First-principles data

r2SCAN run on CaSiN2 [P4_12_12] finished: net spin moment = 0.0 μB per atom
r2SCAN run on TiLi2F6 [P-31m] finished: net spin moment = 0.0 μB per atom